Calculated properties

Q: What does r²SCANh give for Ca3Nb2O8 in R-3m?
A: The volume of the unit cell (hexagonal axes, 39 atoms) is 559.6 Å³.

Q: What does HSE06 give for In2O3 in R-3?
A: The volume of the unit cell (hexagonal axes, Z = 12) is 784.8 Å³.

Task: estimate the HSE06 result for Ba2CaSeO6 in Fm-3m.
Answer: volume of the unit cell (Z = 4) 548.4 Å³ and volume per atom 13.71 Å³

Q: What does r2SCAN give for LiZnBN2 in I-4m2?
A: The volume of the unit cell is 119.9 Å³, the number of formula units Z is 2 and the volume per atom is 11.99 Å³.

Task: estimate the r2SCAN result for NiRuSi in Pnma.
Answer: volume of the unit cell (12 atoms) 142.1 Å³

Task: estimate the r2SCAN result for FeCo4Ni8 in C2/m.
Answer: volume of the unit cell (Z = 2) 277.7 Å³ and volume per atom 10.68 Å³

Q: What does r2SCAN give for Bi4Ti3O12 in R-3?
A: The volume of the unit cell (hexagonal axes, Z = 3) is 688.0 Å³.

Q: What does PBEsol give for HfTi2C2N in P3m1?
A: The volume of the unit cell (Z = 1) is 62.94 Å³ and the volume per atom is 10.49 Å³.

Task: estimate the r²SCAN+rVV10 result for RbInTe2 in I4/mcm.
Answer: volume of the unit cell (Z = 4) 574.6 Å³

Task: estimate the MACE-MPA-0 (machine-learned potential) result for BaSr2Ti3O9 in P-3m1.
Answer: volume of the unit cell (Z = 1) 188.3 Å³

Q: What does r2SCAN give for In2Ge3Te3O18 in P321?
A: The volume of the unit cell is 280.5 Å³ and the number of formula units Z is 1.

Q: What does r2SCAN give for Zr3SnN in Cmcm?
A: The volume of the unit cell is 367.4 Å³ and the number of atoms in the cell is 20.